DFT results

When HTiV2 in P4/nmm, tetragonal (double counting: fixed, kelvin: 600) is calculated with PBEsol+DMFT at 600 K with a fixed double counting, the spectral weight on magnetic ions normalised to the total at the poorer edge of the DMFT energy gap, assigned 0 if there is no gap or a broad band sets it is 0.0 % and the electronic heat capacity coefficient by DMFT is 15.2 mJ/(mol K²).
We ran PET-OMAD-S (machine-learned potential) on Pd2Cd3 in P-3m1 and found that its frequency of the lowest Γ-point optical mode (negative values denote imaginary frequencies) is 81.69 1/cm, its mean linear expansion coefficient α at 300 K is 16.83 ppm/K, its mean Gruneisen parameter ⟨γ⟩ (300 K) is 2.408, its molar heat capacity at constant pressure and 300 K is 125.55 J/(mol K) and its entropy S at T = 298.15 K is 216.40 J/(mol K).
When matlockite-type BaClF in P4/nmm, tetragonal (external pressure of 3 GPa) is calculated with PET-OMAD-S (machine-learned potential), the frequency of the lowest Γ-point optical mode (negative values denote imaginary frequencies) is 80.79 1/cm, the mean linear expansion coefficient α at 300 K is 16.93 ppm/K, the CTE perpendicular to c at 300 K is 18.42 ppm/K, the c-axis coefficient of thermal expansion (CTE) at 300 K is 13.96 ppm/K, the mean Gruneisen parameter ⟨γ⟩ (300 K) is 1.683 and the molar heat capacity at constant pressure and 300 K is 72.15 J/(mol K).
When CoHoPd8 in P4/m, tetragonal is calculated with a learned potential, quasi-harmonic to first order, at constant pressure, on a structure that the potential relaxed and DFT didn't, the constant-pressure heat capacity at 300 K from a machine-learning potential is 246 J/(mol K).